DFT results

palladium pyrophosphate in C2/c, No. 15 by r2SCAN -> magnetic moment per formula unit 0.00 μB
Sr8Mn2FeN8 in C2/m, No. 12 by r2SCAN -> magnetic moment per formula unit 0.00 μB
Rb2LiCl3 in Cmcm, No. 63 by r²SCAN+rVV10 -> magnetic moment per formula unit 0.00 μB
SrNpN3 in Pm-3m, No. 221 by r2SCAN -> magnetic moment per formula unit 0.00 μB